When In1 S1 Sb1 [No. 62] is calculated with r²SCAN+rVV10, the cell volume per atom is 27.6 Å³ per atom.